{"compound": "CsLiMnI4", "space_group": "P21/m, No. 11", "method": "r²SCAN+U+rVV10", "energy above the ground-state hull [meV per atom]": 48, "ρ_calc [g cm⁻³]": 4.20, "formation energy with SOC [eV/atom]": -1.225}
{"compound": "CsK2SbF6", "space_group": "R3, No. 146", "method": "r²SCAN", "energy above the ground-state hull [meV per atom]": 52, "cohesive energy of the solid [eV/atom]": 3.82, "ρ_calc [g cm⁻³]": 3.63, "formation energy with SOC [eV/atom]": -2.795}